Computed values

crystal & space group & method & plasma energy [eV] & square root of the mean-square Fermi velocity [×10⁵ m/s] & ρ$_{0λ}$ product [×10⁻¹⁶ Ω m²] & lowest plasma frequency ω$_p$ [eV] & largest principal plasma frequency [eV] & best-axis ρλ [×10⁻¹⁶ Ω m²] \\
\hline
LaNiZnAl & R3m & r²SCAN & 3.91 & 3.74 & 14.6 & 3.02 & 4.28 & 13.4 \\